Computed values

When S2 Se2 V1 Zr1 (#187) is calculated with rMS-RPBEl (remark: another spin order may be lower), the total magnetization per formula unit is 1.09 μ_B.

We ran PBE on PrOs4B4 (P42/n) (remark: 4f moments left out) and found that its total magnetization per formula unit is 0.00 μ_B.

We ran mBEEF on Mn1 S2 Se4 Ta2 (#156) (remark: doubtful: the cells may be in different spin or electronic states, so their differences needn't come from the stated change; another spin order may be lower) and found that its total magnetization per formula unit is 4.72 μ_B.

When Hg2Co2O2(SO4)2·H2O (Pbcm) is calculated with r2SCAN+U, the total magnetization per formula unit is 0.00 μ_B.

When NaVCoP2 (I-4m2) is calculated with MS-B86bl (remark: another spin order may be lower), the total magnetization per formula unit is 1.56 μ_B.

We ran r2SCAN on Ag6ZnSi (P-6m2) and found that its total magnetization per formula unit is 0.00 μ_B.

When Ga1 Mo4 S8 (#216) is calculated with AM05, the total magnetization per formula unit is 0.05 μ_B.

When CuCrHfS4 (P2) is calculated with r2SCAN, the total magnetization per formula unit is 0.00 μ_B.

We ran r2SCAN+rVV10 on O1 Pb1 Ra3 (#221) and found that its total magnetization per formula unit is 0.00 μ_B.

We ran r2SCAN on Dy5 S4 (#166) (remark: 4f moments left out; the magnetic order is undecided) and found that its total magnetization per formula unit is 0.56 μ_B.

When Zn2GeSiN4 (I-4) is calculated with r2SCAN, the total magnetization per formula unit is 0.00 μ_B.

We ran r2SCAN on C7 Cd3 V14 (#164) and found that its total magnetization per formula unit is 0.00 μ_B.

When Co3 Fe2 Mn2 (#139) is calculated with r2SCAN (remark: another spin order may be lower), the total magnetization per formula unit is 14.22 μ_B.

When ZrSiTe (zirconium silicon telluride) (#187) is calculated with r2SCAN+rVV10, the total magnetization per formula unit is 0.00 μ_B.

When F2 I2 Pb1 Sr1 (#129) is calculated with HSE06+D3, the total magnetization per formula unit is 0.00 μ_B.

When Co3 Ni3 Pt8 (#12) is calculated with r2SCAN (remark: the magnetic order is undecided), the total magnetization per formula unit is 11.55 μ_B.

We ran PBE on BiOI (P4/nmm) and found that its total magnetization per formula unit is 0.00 μ_B.

When anti-La2O3-type magnesium nitride is calculated with r2SCAN, the total magnetization per formula unit is 0.00 μ_B.

When Ga3 Li2 Mn1 Ni4 (#160) is calculated with r2SCAN, the total magnetization per formula unit is 4.83 μ_B.

When Nb3GeN (Cmcm) is calculated with r2SCAN, the total magnetization per formula unit is 0.00 μ_B.

When h-lutetium manganite (#185) is calculated with PBEsol, the total magnetization per formula unit is 1.33 μ_B.

When CoNiAl2 (P4/mmm) is calculated with r2SCAN, the total magnetization per formula unit is 0.71 μ_B.

When Ba2InReO6 (Fm-3m) is calculated with PBE, the total magnetization per formula unit is 2.0 μ_B.

We ran r2SCAN on In1 Nb1 O6 Sr2 (#14) and found that its total magnetization per formula unit is 0.00 μ_B.

We ran PBEsol on Al4 Co8 Nb1 Ta3 (#221) (remark: another spin order may be lower) and found that its total magnetization per formula unit is 7.91 μ_B.

We ran r2SCAN on Co2 Ni1 Pt4 Ru1 (#10) (remark: another spin order may be lower) and found that its total magnetization per formula unit is 6.80 μ_B.

When C8 P4 S3 (#8) is calculated with r2SCAN+rVV10, the total magnetization per formula unit is 0.00 μ_B.

When stranskiite (CuZn2(AsO4)2) is calculated with PBE, the total magnetization per formula unit is 0.00 μ_B.

When Cs2TiO3 (cesium metatitanate) (#63) is calculated with HSE06, the total magnetization per formula unit is 0.00 μ_B.

When KCrS2 (P-3m1) is calculated with TPSS (remark: another spin order may be lower), the total magnetization per formula unit is 3.0 μ_B.

We ran r2SCAN on Pt5 Si2 Sr1 (#71) and found that its total magnetization per formula unit is 0.00 μ_B.

We ran r2SCAN on Cd3 Fe7 Ga1 Mn1 S16 (#5) and found that its total magnetization per formula unit is 0.00 μ_B.